Simulation summary

Experiment gives Na2IrO3 (C2/m) an ordered moment of 0.22 μB (for Ir, zigzag order, neutron diffraction). When sodium iridate in #12 is calculated with revPBE+D3, the spin moment of Ir is 0.45 μB.